Computed values

Within r2SCAN, VNi14As (space group P4/mmm) is found to have a hull distance of 53 meV atom⁻¹, an atomization energy per atom of 4.59 eV/atom and a mass density of 9.12 g cm⁻³.
orthorhombic ScRhAs (space group No. 62) was studied in r2SCAN, where its maximum ρλ over the transport axes equals 37.3 ×10⁻¹⁶ Ω m².